ZnCd₄S₅ [I-4m2, No. 119], -1.6% biaxial strain in the (001) plane
functional: DFT-HSE06
remark: doubtful
k at 589 nm: 0.002

LaSeCl [F-43m, No. 216]
functional: DD-r²SCANH
k at 589 nm: 0.000